Simulation summary

## KSb(PO4)2 in R-3, no. 148
r²SCAN results
heat of formation: -2.2 eV per atom

## SrAg9Al2 in I41/amd
r²SCAN results
ħω_p (intraband, unscreened): 4.18 eV
lowest unscreened intraband plasma energy over electric-field directions: 4.01 eV
lowest plasmon excitation energy: 7.46 eV
−ε1/ε2 at 633 nm: 2.8
αs (opaque sample): 16 %
visible light transmittance of a 10 nm film: 43 %

## ordered CdSe0.75Te0.25 in Cm, no. 8
LAK results
electron band mass: 0.12 m_0

## BeIn2Se4 in I-42m, no. 121, absolute temperature 600 K
r2SCAN+rVV10 results
phonon frequency below which 50% of the heat is carried for a grain size of 100 nm: 42 cm-1
phonon frequency below which 90% of the heat is carried for a grain size of 100 nm: 78 cm-1

## LiZnBO3 in Cc, no. 9
the RPA on formation and cohesion (on r2SCAN's orbitals) results
cohesive energy in the random-phase approximation: 4.89 eV per atom
RPA formation energy: -2.303 eV per atom

## Ti4O in Pmmm, no. 47
r²SCAN results
atomic volume: 14 Å3/atom

## La4CoBiSb in Cmcm, no. 63
r2SCAN+rVV10 results
Co-site Vzz: -13.5 ×10²¹ V/m²
(Vxx − Vyy)/Vzz at the Co site: 0.00
abs(CQ) for Co: 137 MHz
highest zero-field quadrupole resonance frequency of the Co nuclei: 29.4 MHz
Bi-site Vzz: -4.95 ×10²¹ V/m²
(Vxx − Vyy)/Vzz at the Bi site: 0.04

## Sc2In2As3F3 in C2
PBEsol results
remark: doubtful: the gap is so narrow that the bands may be inverted
electron band mass: 0.17 m_0

## K3RbCdAs2 in R3m, no. 160
SevenNet-0 (machine-learned potential) results
atomic volume: 41 Å3/atom

## BaPtCu2 in R3m, no. 160
r²SCAN results
Ba-site Vzz: -15.8 ×10²¹ V/m²
(Vxx − Vyy)/Vzz at the Ba site: 0.00
abs(CQ) for Ba: 90.0 MHz
highest zero-field quadrupole resonance frequency of the Ba nuclei: 45.0 MHz

## Ba2Au3Al4Sn in P-4m2, no. 115
r²SCAN results
Sn 5s orbital occupancy per atom: 1.4
centroid of the occupied Sn 5s PDOS (EF = 0): -7.65 eV
Sn 5p orbital occupancy per atom: 3.0
centroid of the occupied Sn 5p PDOS (EF = 0): -3.29 eV

## AgZnFeF6 in P-31c, no. 163
r2SCAN+U results
ω_max: 524 cm-1
highest Γ-point LO phonon wavenumber: 524 cm-1
average phonon wavenumber: 248 cm-1
Debye temperature from the first moment of the phonon density of states: 476 K
largest phonon band gap: 16 cm-1
zero-point energy: 46.1 meV atom⁻¹

## Ac2Pa2O7 in Fd-3m, no. 227
r²SCAN results
average partial charge on actinium by Bader partitioning: 2.27 e
average partial charge on protactinium by Bader partitioning: 2.55 e
average partial charge on oxygen by Bader partitioning: -1.37 e

## NiIrTe6 in R-3
r²SCAN results
remark: metallic, and in good metals electrons carry most of the heat
bulk modulus divided by modulus of rigidity: 3.47
longitudinal sound velocity: 3.39 km s⁻¹
transverse acoustic velocity: 1.55 km s⁻¹
average speed of sound: 1.74 km s⁻¹
Debye temperature θD: 178 K
theoretical minimum κL: 0.43 W/m·K

## NaSrBO3 (sodium strontium orthoborate) in P21/c, no. 14, (1 0 0) surface plane, O termination above O and NaSrB
r²SCAN results
change in distance of the outermost O atoms from the slab midplane on relaxation: -0.28 Å

## R-3c AlF3(01-12) on Pnma TcP3(100)
r2SCAN+rVV10 results
work of separation W_sep: 0.898 J m⁻²
shortest interatomic distance across the interface: 2.24 Å
interface dipole (ID): 1.66 eV

## C24H14O in P21, no. 4
r2SCAN+rVV10 results
electron effective mass along a direction 10° from [10−1]: 2.9 m_0
electron mass parallel to the b-axis: 10 m_0
electron effective mass along a direction 22° from [101]: 30 m_0

## Hf5Ru4Al in P4/mmm, no. 123
r²SCAN results
reflectance (λ = 450 nm): 49 %
reflectance (λ = 550 nm): 52 %
reflectance (λ = 633 nm): 52 %
reflectance (λ = 650 nm): 53 %

## ordered Hf0.5Zr0.5O2 in Pc, no. 7, silicon–silicon complex (Si_Hf–Si_Hf), ordered arrangement of the alloy atoms
PBE0 results
Eb for Si_Hf⁰ + Si_Hf⁺ ⇌ (Si_Hf–Si_Hf)⁺ (> 0 is attractive): 1.06 eV
Eb for Si_Hf⁰ + Si_Hf⁰ ⇌ (Si_Hf–Si_Hf)⁰ (> 0 is attractive): 0.87 eV

## Sr2MgMoO6 in I4/m, Sr on Mg's site
r2SCAN with HSE06 band edges results
remark: further charges may be stable
donor level (+/0) above Ev: 0.98 eV
donor level (+/0) below Ec: 2.56 eV

## Ti3Se5 in P-1, no. 2, neutral vacancy on the titanium sublattice (V_Ti) (site 4 of 4), 32-atom simulation cell
LDA results
density of states N(E) averaged over approximately EF ± 0.4 eV: 0.553 states/eV per atom

## Sr2In3Ge2 in C2/m
r²SCAN results
density of electronic states at εF: 0.43 per eV per atom

## NaAgCl6 in R-3
PBEsol results
electron band mass: 2.60 m_0

## Zn4Cd6SeSTe8 in P1, no. 1
HSE06 results
calculated bandgap energy: 1.6 eV

## K2NaUBr6 in P21/c, no. 14
r2SCAN+U results
net magnetic moment μ: 0.3 μB per atom

## γ-Ca2SiO4 in Pnma, N on O's site, site 4c at 0.41 0.25 0.25
r2SCAN with HSE06 band edges results
full width at half maximum of the emission band at 300 K for electron capture at charge 0: 0.74 eV

## ScMnInBi3 in R3m
r2SCAN+rVV10 results
mass density: 7.86 g/cm3
formation energy with respect to competing phases: 165 meV atom⁻¹
atomization energy per atom: 3.15 eV per atom
N(EF): 0.41 per eV per atom

## InAl4As2Sb3 in Cm, no. 8
PBEsol results
calculated bandgap energy: 0.8 eV

## TlCrF6 in R-3, no. 148, +1.5% (0001) biaxial strain
HSE06 results
net magnetic moment μ: 0.4 μB per atom

## BaGeO3 (barium metagermanate) in P212121, no. 19, potassium substituting for barium (K_Ba)
r2SCAN with HSE06 band edges results
ZPL of the conduction-band-to-defect transition (initial charge state 0): 3.97 eV
reorganisation energy λ for electron capture by a centre of charge 0: 1.25 eV
average phonon energy ⟨ħω⟩ for electron trapping at a defect of charge 0: 52 meV
Huang–Rhys factor (lower bound) for electron capture in the 0 charge state: 23.9
classical NMP barrier (e⁻ capture, initial charge state 0): 1.48 eV
Eem (radiative e⁻ capture, initial charge 0): 2.72 eV

## Li2HfZrPt2Ga2 in P-4m2, no. 115
r²SCAN results
hole effective mass in the ab plane: 0.73 m_0
c-axis hole effective mass: 0.75 m_0

## CaMg(AsO4)F in C2/c, no. 15, interstitial hydrogen atom (H_i)
r2SCAN with HSE06 band edges results
ZPL position for hole capture by a center of charge -1: 4.18 eV
Franck-Condon shift dFC for capture of a hole by a center of charge -1: 1.68 eV
average phonon energy for hole capture in charge state -1: 55 meV
lower limit of the Huang-Rhys parameter for hole capture at q = -1: 30.7
classical barrier ΔEb for non-radiative hole capture in the -1 charge state: 0.92 eV
photoluminescence peak energy for radiative recombination of a valence-band hole with the defect in charge state -1: 2.49 eV